We ran r2SCAN+U on Co4LaO12Sr3 (Pm, No. 6) and found that its calculated Eg^dir is 0.94 eV. We ran HSE06 on Fr2O6Pb3 (C2/m, No. 12) and found that its calculated Eg^dir is 2.12 eV, its calculated band-gap energy (incl. SOC) is 1.83 eV and its calculated lowest direct bandgap including spin-orbit interaction is 2.11 eV.